Calculated properties

La2Pd2Sb (space group P4/mbm) by r2SCAN -> states at the Fermi level per eV per atom of its element (La 5d) 0.90, states at the Fermi level per eV per atom of its element (La 4f) 0.10, states at the Fermi level per eV per atom of its element (Pd 4d) 0.18, states at the Fermi level per eV per atom of its element (Sb 5s) 0.020, states at the Fermi level per eV per atom of its element (Sb 5p) 0.35
FePd12Ga3 intermetallic (space group P4/mmm) by r2SCAN -> states at the Fermi level per eV per atom of its element (Fe 3d) 0.46, states at the Fermi level per eV per atom of its element (Pd 4d) 0.76, states at the Fermi level per eV per atom of its element (Ga 4s) 0.18, states at the Fermi level per eV per atom of its element (Ga 4p) 0.16
La5MgGa4 intermetallic (space group P4/mmm) by r2SCAN -> states at the Fermi level per eV per atom of its element (La 5d) 0.74, states at the Fermi level per eV per atom of its element (La 4f) 0.11, states at the Fermi level per eV per atom of its element (Ga 4s) 0.040, states at the Fermi level per eV per atom of its element (Ga 4p) 0.36
La4As3Te (space group Pmmm) by r2SCAN+rVV10 -> states at the Fermi level per eV per atom of its element (La 5d) 0.42, states at the Fermi level per eV per atom of its element (La 4f) 0.057, states at the Fermi level per eV per atom of its element (As 4s) 0.001, states at the Fermi level per eV per atom of its element (As 4p) 0.063, states at the Fermi level per eV per atom of its element (Te 5s) 0.001, states at the Fermi level per eV per atom of its element (Te 5p) 0.050
MgZr4In intermetallic (space group Cmmm) by r2SCAN -> states at the Fermi level per eV per atom of its element (Zr 4d) 0.93, states at the Fermi level per eV per atom of its element (In 5s) 0.033, states at the Fermi level per eV per atom of its element (In 5p) 0.71
NiRh2Pd2 intermetallic (space group P-3m1) by r2SCAN -> states at the Fermi level per eV per atom of its element (Ni 3d) 0.59, states at the Fermi level per eV per atom of its element (Rh 4d) 1.67, states at the Fermi level per eV per atom of its element (Pd 4d) 0.59
LuPdGa2 intermetallic (space group Cmcm) by r2SCAN -> states at the Fermi level per eV per atom of its element (Lu 5d) 0.58, states at the Fermi level per eV per atom of its element (Lu 4f) 0.002, states at the Fermi level per eV per atom of its element (Pd 4d) 0.16, states at the Fermi level per eV per atom of its element (Ga 4s) 0.026, states at the Fermi level per eV per atom of its element (Ga 4p) 0.24
Zr2AsTe2 (space group R-3m) by r2SCAN+rVV10 -> states at the Fermi level per eV per atom of its element (Zr 4d) 0.58, states at the Fermi level per eV per atom of its element (As 4s) 0.008, states at the Fermi level per eV per atom of its element (As 4p) 0.081, states at the Fermi level per eV per atom of its element (Te 5s) 0.007, states at the Fermi level per eV per atom of its element (Te 5p) 0.18
Pd2PtCu intermetallic (space group Cmcm) by r2SCAN -> states at the Fermi level per eV per atom of its element (Pd 4d) 1.26, states at the Fermi level per eV per atom of its element (Pt 5d) 1.70, states at the Fermi level per eV per atom of its element (Cu 3d) 0.42
ScRu2Si2 (scandium ruthenium silicide) (space group Pbcm) by r2SCAN -> states at the Fermi level per eV per atom of its element (Sc 3d) 0.11, states at the Fermi level per eV per atom of its element (Ru 4d) 0.16, states at the Fermi level per eV per atom of its element (Si 3p) 0.045
VMnAl2 (space group F-43m) by r2SCAN -> states at the Fermi level per eV per atom of its element (V 3d) 0.69, states at the Fermi level per eV per atom of its element (Mn 3d) 0.58, states at the Fermi level per eV per atom of its element (Al 3p) 0.21
Cu4AuBi intermetallic (space group F-43m) by r2SCAN -> states at the Fermi level per eV per atom of its element (Cu 3d) 0.073, states at the Fermi level per eV per atom of its element (Au 5d) 0.068, states at the Fermi level per eV per atom of its element (Bi 6s) 0.028, states at the Fermi level per eV per atom of its element (Bi 6p) 0.36
LiMg3Rh2 intermetallic (space group P-3m1) by r2SCAN -> states at the Fermi level per eV per atom of its element (Rh 4d) 0.38
AlGe (space group P-1) by r2SCAN -> states at the Fermi level per eV per atom of its element (Al 3p) 0.009, states at the Fermi level per eV per atom of its element (Ge 4s) 0.006, states at the Fermi level per eV per atom of its element (Ge 4p) 0.020
La2Ge3 (lanthanum germanide) (space group P-1) by r2SCAN -> states at the Fermi level per eV per atom of its element (La 5d) 0.59, states at the Fermi level per eV per atom of its element (La 4f) 0.073, states at the Fermi level per eV per atom of its element (Ge 4s) 0.022, states at the Fermi level per eV per atom of its element (Ge 4p) 0.23
MgNb2Ni9 intermetallic (space group P4/mmm) by r2SCAN -> states at the Fermi level per eV per atom of its element (Nb 4d) 0.45, states at the Fermi level per eV per atom of its element (Ni 3d) 0.12
Ca2IrZn3Ge4 (calcium iridium zinc germanide) (space group P-4m2) by r2SCAN -> states at the Fermi level per eV per atom of its element (Ca 3d) 0.27, states at the Fermi level per eV per atom of its element (Ir 5d) 0.97, states at the Fermi level per eV per atom of its element (Zn 3d) 0.015, states at the Fermi level per eV per atom of its element (Ge 4s) 0.055, states at the Fermi level per eV per atom of its element (Ge 4p) 0.36
La2Au4Sn3Ge (lanthanum gold tin germanide) (space group P-4m2) by r2SCAN -> states at the Fermi level per eV per atom of its element (Ge 4p) 0.34
Nb4InB2P (space group P-6m2) by r2SCAN -> states at the Fermi level per eV per atom of its element (Nb 4d) 0.43, states at the Fermi level per eV per atom of its element (In 5s) 0.003, states at the Fermi level per eV per atom of its element (In 5p) 0.033, states at the Fermi level per eV per atom of its element (B 2p) 0.016, states at the Fermi level per eV per atom of its element (P 3p) 0.050
ScMg3Ni4 intermetallic (space group P4/mmm) by r2SCAN -> states at the Fermi level per eV per atom of its element (Sc 3d) 0.46, states at the Fermi level per eV per atom of its element (Ni 3d) 0.38
Rh4Sn3Te (rhodium tin telluride) (space group Pm) by r2SCAN -> states at the Fermi level per eV per atom of its element (Rh 4d) 0.23, states at the Fermi level per eV per atom of its element (Sn 5s) 0.025, states at the Fermi level per eV per atom of its element (Sn 5p) 0.14, states at the Fermi level per eV per atom of its element (Te 5s) 0.035, states at the Fermi level per eV per atom of its element (Te 5p) 0.21
Pd14AgBi intermetallic (space group P4/mmm) by r2SCAN -> states at the Fermi level per eV per atom of its element (Pd 4d) 1.25, states at the Fermi level per eV per atom of its element (Ag 4d) 0.076, states at the Fermi level per eV per atom of its element (Bi 6s) 0.085, states at the Fermi level per eV per atom of its element (Bi 6p) 0.29
Yb2V2O7 pyrochlore by r2SCAN+U -> states at the Fermi level per eV per atom of its element (Yb 5d) 0.018, states at the Fermi level per eV per atom of its element (Yb 4f) 1.59, states at the Fermi level per eV per atom of its element (V 3d) 0.84, states at the Fermi level per eV per atom of its element (O 2p) 0.14
VMo2Te6 (vanadium molybdenum telluride) (space group C2/m) by r2SCAN+rVV10 -> states at the Fermi level per eV per atom of its element (V 3d) 0.99, states at the Fermi level per eV per atom of its element (Mo 4d) 0.32, states at the Fermi level per eV per atom of its element (Te 5s) 0.007, states at the Fermi level per eV per atom of its element (Te 5p) 0.26
Sc2ZrFe4Ge4 (scandium zirconium iron germanide) (space group Immm) by r2SCAN -> states at the Fermi level per eV per atom of its element (Sc 3d) 0.51, states at the Fermi level per eV per atom of its element (Zr 4d) 0.55, states at the Fermi level per eV per atom of its element (Fe 3d) 0.72, states at the Fermi level per eV per atom of its element (Ge 4s) 0.008, states at the Fermi level per eV per atom of its element (Ge 4p) 0.10
La4AuAsTe2 (space group P2/m) by r2SCAN+rVV10 -> states at the Fermi level per eV per atom of its element (La 5d) 1.03, states at the Fermi level per eV per atom of its element (La 4f) 0.10, states at the Fermi level per eV per atom of its element (Au 5d) 0.053, states at the Fermi level per eV per atom of its element (As 4s) 0.003, states at the Fermi level per eV per atom of its element (As 4p) 0.069, states at the Fermi level per eV per atom of its element (Te 5s) 0.010
Ni2CoFe3(PO4)6 (space group R3) by r2SCAN+U -> states at the Fermi level per eV per atom of its element (Ni 3d) 0.13, states at the Fermi level per eV per atom of its element (Co 3d) 0.25, states at the Fermi level per eV per atom of its element (Fe 3d) 0.28, states at the Fermi level per eV per atom of its element (P 3p) 0.006, states at the Fermi level per eV per atom of its element (O 2p) 0.54
Sc5Fe2Ag (space group I4/mcm) by r2SCAN -> states at the Fermi level per eV per atom of its element (Sc 3d) 0.95, states at the Fermi level per eV per atom of its element (Fe 3d) 0.51, states at the Fermi level per eV per atom of its element (Ag 4d) 0.034
SrMgPd intermetallic (space group P-62m) by r2SCAN -> states at the Fermi level per eV per atom of its element (Sr 4d) 0.43, states at the Fermi level per eV per atom of its element (Pd 4d) 0.089
Hf2ZrIrAu2Ga3 (space group Amm2) by r2SCAN -> states at the Fermi level per eV per atom of its element (Hf 5d) 0.58, states at the Fermi level per eV per atom of its element (Zr 4d) 0.65, states at the Fermi level per eV per atom of its element (Ir 5d) 0.28, states at the Fermi level per eV per atom of its element (Au 5d) 0.092, states at the Fermi level per eV per atom of its element (Ga 4s) 0.009, states at the Fermi level per eV per atom of its element (Ga 4p) 0.19
Zr3Ti2Sn3 (space group P63/mcm) by r2SCAN -> states at the Fermi level per eV per atom of its element (Zr 4d) 0.60, states at the Fermi level per eV per atom of its element (Ti 3d) 1.06, states at the Fermi level per eV per atom of its element (Sn 5s) 0.003, states at the Fermi level per eV per atom of its element (Sn 5p) 0.065
TaCrMnGa (space group F-43m) by r2SCAN -> states at the Fermi level per eV per atom of its element (Ta 5d) 0.023, states at the Fermi level per eV per atom of its element (Cr 3d) 0.028, states at the Fermi level per eV per atom of its element (Mn 3d) 0.058, states at the Fermi level per eV per atom of its element (Ga 4s) 0.002, states at the Fermi level per eV per atom of its element (Ga 4p) 0.004